La2Rh3Si5 (Ibam, #72) was studied in DFT (r2SCAN), where its ħω_p equals 2.6 eV, its rms Fermi velocity √⟨v_F²⟩ equals 0.31 ×10⁶ m/s, its density of states at the Fermi level for both spins equals 0.45 per eV per atom, its dimensionless electron–phonon coupling (EPC) strength λ equals 0.65, its electron-phonon coupling parameter for transport equals 0.70 and its λ_tr-weighted median phonon energy equals 15 meV.

CsUVO6(100) surface (P21/c, #14) (outermost layer Cs, subsurface O, from the bulk band edges) was studied in hybrid DFT (HSE06), where its surface ionization energy equals 5.6 eV.

Within r²SCAN+D3(BJ)-ATM+SOC, LuBS3 (C2/m, #12) is found to have a hole effective mass m_h* harmonically averaged over directions of 0.722 m0.

Within r²SCAN+SOC, mobile holes (h⁺) in Al2GeTe4 (I-4, #82) (remark: The undoped crystal's own electrons and holes change the coefficient by 10 μV/K or more up to 10¹⁸ per cm³ at 600 K and up to 10¹⁹ at 900 K, and the second set's often at heavier doping and lower temperature too. Those values hang on the gap, and on giving electrons and holes the same relaxation time. r2SCAN usually makes a gap too narrow. HSE06 gives these bands a gap of 0.88 eV) is found to have a S (900 K, doping 1e+18 cm⁻³) of 109 μV K⁻¹, a S (900 K, doping 1e+19 cm⁻³) of 369 μV K⁻¹, a S (900 K, doping 1e+20 cm⁻³) of 293 μV K⁻¹ and a S (900 K, doping 1e+21 cm⁻³) of 103 μV K⁻¹.

CdAlB4 (Immm, #71) was studied in hybrid DFT (HSE06), where its density of states N(E) averaged over approximately E_F ± 0.2 eV equals 0.118 states/eV per atom.

Mobile holes (h⁺) in Ba2MgF6 (I4/mmm, #139) was studied in r²SCAN+SOC (remark: The holes are so heavy that they may hop rather than move in bands, which the calculation assumes), where its maximum power factor divided by relaxation time at 300 K equals 25 ×10¹⁰ W/(m K² s), its maximum power factor divided by relaxation time at 600 K equals 34 ×10¹⁰ W/(m K² s) and its maximum power factor divided by relaxation time at 900 K equals 35 ×10¹⁰ W/(m K² s).

Within r²SCAN+rVV10+SOC, Mg substituting for In in Hf5NbIn2 (C2/m) (1 in 8) (remark: doubtful: it includes the strain energy of another functional's geometry) is found to have a substitution energy E_sub of 0.7 eV.

BaCaRu2Si2 (P4mm, #99) was studied in DFT (r2SCAN), where its reflectance trough wavelength equals 670 nm and its reflectivity at the bottom of the spectral dip equals 35 %.

Within r²SCAN+D4, Ga4N2PAs(010) surface (Cm, #8) (thickness t = 8.8 Å) is found to have a CBM depth below vacuum of 4.5 eV.

Within DFT (r2SCAN), WCo2 (Cmcm, #63) is found to have a minimum optical phonon frequency ω_min at the Γ point (imaginary modes negative) of 112.9 cm⁻¹.

Within DFT (r2SCAN), Sc5RhAu4 (P4/mmm, #123) is found to have a L* (CIELAB colour) of 65, a redness (a*) of 14, a CIELAB b* of 12 and a chroma C* of 18.

Negative charge carriers (e⁻) in ordered Mg0.5Zn0.5Te (Pmn21, #31) was studied in HSE06+SOC, where its maximum power factor divided by relaxation time at 300 K equals 4.6 ×10¹⁰ W/(m K² s), its maximum power factor divided by relaxation time at 600 K equals 24 ×10¹⁰ W/(m K² s) and its maximum power factor divided by relaxation time at 900 K equals 54 ×10¹⁰ W/(m K² s).